First-principles data

Task: estimate the r2SCAN+SOC result for GaNiRh6 [No. 12].
Answer: m_orb(Ni) for M ∥ b 0.053 μ_B